DFT results

- As$_{2}$SeS$_{2}$ in R$\bar{3}$m, #166: HSE06+D3 mean atomic volume 20.1 Å3/atom
- Ca2NiPdZn in Imm2: r²SCAN C$_{44}$ 22.9 GPa, C$_{55}$ 42.4 GPa, C$_{66}$ 25.8 GPa
- cubic CoSi$_{2}$ (110)/cubic TaRuSb (110) interface: r2SCAN+rVV10 d$_{min}$ (film–substrate) 2.43 Å, interface dipole potential 1.00 eV
- W$_{3}$Co$_{3}$Pt$_{2}$ in Pmm2, #25: r²SCAN formation energy 0.10 eV/atom